DFT results

Within DFT (r2SCAN), the (110) facet of Co7Ga in Fm-3m, cubic (outermost layer Co3Ga, subsurface 4 Co) is found to have a work function of 4.46 eV.
The (001) facet of ScNbCo2Bi2 in Pmn2_1, orthorhombic (outermost layer Co, subsurface NbBi) was studied in DFT (r2SCAN), where its work function equals 3.52 eV.
A sheet of GeSeTe (-1% biaxial strain in its plane) was studied in DFT-PBEsol (remark: doubtful), where its work function equals 5.03 eV.
Within DFT (r2SCAN), the (10-1) facet of Nd5Ta2O12 in C2/m, monoclinic is found to have a work function of 2.48 eV.
Within DFT (r2SCAN), the (010) surface of Zr7P4 in C2/m (ending in Zr7P4 over Zr7P4) is found to have a work function of 3.56 eV.
Within DFT (r2SCAN), the (001) facet of Y5Ru2 in C2/c, monoclinic (outermost layer Ru, subsurface Y) is found to have a work function of 3.21 eV.
Within r2SCAN+rVV10, the (100) surface of IrTe3 in P21/c is found to have a work function of 5.23 eV.
Within DFT (r2SCAN), the (2-1-11) facet of Ti6N in P-31m, trigonal (outermost layer 3 Ti, subsurface N) is found to have a work function of 3.92 eV.
The (211) surface of Y2Au6Cd in Immm was studied in DFT (r2SCAN), where its work function equals 3.87 eV.
Within DFT (r2SCAN), the (100) facet of CaMnRuSi2 in I-4m2, tetragonal (4.0 Å film) is found to have a work function of 3.48 eV.
Within DFT (r2SCAN), the (11-20) surface of SrMo6S8 in R-3 (ending in S over S) is found to have a work function of 5.22 eV.
The (001) surface of Al2Ti7O15 in C2/m was studied in DFT (r2SCAN), where its work function equals 3.62 eV.
The (110) surface of ZnMn2S4 in Fd-3m (ending in half a plane of S over ZnMnS2) was studied in DFT (r2SCAN), where its work function equals 5.78 eV.
The (101) facet of PrCuAl3 in I4mm, tetragonal (outermost layer Al, subsurface Cu) was studied in DFT (r2SCAN), where its work function equals 4.62 eV.
Within DFT (r2SCAN), the (130) surface of Hf3GaN in Cmcm is found to have a work function of 3.98 eV.
Within DFT (r2SCAN), the (011) facet of MnFeAl12 in Amm2, orthorhombic (outermost layer 2 Al, subsurface 2 Al, Al and Fe) is found to have a work function of 4.21 eV.
The (001) surface of Ta3P in P42/n (ending in TaP over 2 Ta) was studied in DFT (r2SCAN), where its work function equals 4.09 eV.
Within DFT (r2SCAN), the (10-10) facet of La5Ge3 in P6_3/mcm, hexagonal (outermost layer La, subsurface La and Ge) is found to have a work function of 2.81 eV.
The (111) facet of Heusler Cu2HfAl in Fm-3m, cubic (outermost layer Cu, subsurface Al) was studied in DFT (r2SCAN), where its work function equals 3.67 eV.
Within DFT (r2SCAN), the (10-11) facet of Nb5Si3B in P6_3/mcm, hexagonal (outermost layer half a layer of Nb2B, subsurface NbSi) is found to have a work function of 3.97 eV.
The (111) facet of Gd2V2O7 in Fd-3m, cubic (outermost layer 3 O, subsurface GdV3) was studied in DFT (r2SCAN), where its work function equals 3.16 eV.
The (100) facet of Y6Ru2In in Immm, orthorhombic (outermost layer Y, subsurface Y and Y2Ru2In) was studied in DFT (r2SCAN), where its work function equals 2.71 eV.
The (001) surface of Ba2Pd2Ga3 in C2/m (ending in Ga over Ba) was studied in DFT (r2SCAN), where its work function equals 2.65 eV.
The (110) surface of Mg3Au2Zn2 in Cmmm (11.9 Å film) was studied in DFT (LDA), where its work function equals 4.55 eV.
Within DFT (r2SCAN), the (130) facet of Ti4MoCo in Cmmm, orthorhombic is found to have a work function of 3.31 eV.
The (101) facet of Nb4MoGe3 in I4/mcm, tetragonal (6.8 Å film) was studied in DFT-PBEsol, where its work function equals 4.10 eV.
The (130) facet of Pd3Ge in Cmcm, orthorhombic (outermost layer Ge, subsurface Pd) was studied in DFT (r2SCAN), where its work function equals 4.83 eV.
Within DFT (LDA), the (100) surface of Ta4W in I4/m (7.3 Å film) is found to have a work function of 3.90 eV.
The (10-12) facet of Ba3CoN3 in P6_3/m, hexagonal was studied in DFT (r2SCAN), where its work function equals 1.83 eV.
Within DFT (r2SCAN), the (101) facet of Zr2Ag in I4/mmm, tetragonal (outermost layer half a layer of Ag, subsurface Zr) is found to have a work function of 3.66 eV.
The (111) surface of C15 LuRh2 in Fd-3m (ending in half a plane of Rh over Lu) was studied in DFT (r2SCAN), where its work function equals 3.13 eV.
Within DFT (r2SCAN), the (0001) facet of Zr6O in P-31m, trigonal (outermost layer O, subsurface 3 Zr) is found to have a work function of 3.74 eV.